First-principles data

Formula & Symmetry & Theory & Result \\
\hline
rhombohedral TiF$_{3}$ & - & vdW-DF-cx & unit cell volume (hexagonal axes, 24 atoms) 359.5 Å³ \\
Ta$_{2}$PtPd$_{4}$ & C2/m & MACE-MPA-0 (machine-learned potential) & unit-cell volume (14 atoms) 220.8 Å³ \\
bcc Ca & - & r2SCAN+D3(BJ) & unit cell volume 84.91 Å³; number of atoms in the cell 2 \\
CaHfAg$_{2}$Sn$_{4}$ & P4/mmm & PET-OMat-S (machine-learned potential) & volume of the unit cell (8 atoms) 185.6 Å³ \\
Pd$_{2}$PbSb & P$\bar{6}$m2 & LDA & unit cell volume (4 atoms) 80.76 Å³; volume per atom 20.19 Å³ \\
Al(SeH)Se & Pma2 & r2SCAN+D4 & unit cell volume 174.8 Å³; number of formula units Z 2 \\
Ti$_{9}$Cd$_{3}$CN$_{2}$ & P$\bar{3}$m1 & GGA-PBEsol & cell volume (Z = 1) 214.9 Å³ \\
Hg3PbSe4 & P-43m & LDA & unit cell volume 241.7 Å³; number of atoms in the cell 8; volume per atom 30.22 Å³ \\